{"compound": "In2GaI5", "space_group": "Cm", "method": "r2SCAN+rVV10", "quadrupole coupling size (Ga) [MHz]": 6.54, "highest NQR line (Ga) [MHz]": 3.45}
{"compound": "SrAu4Al", "space_group": "Cmcm", "method": "r²SCAN", "quadrupole coupling size (Al) [MHz]": 6.98, "highest NQR line (Al) [MHz]": 1.87}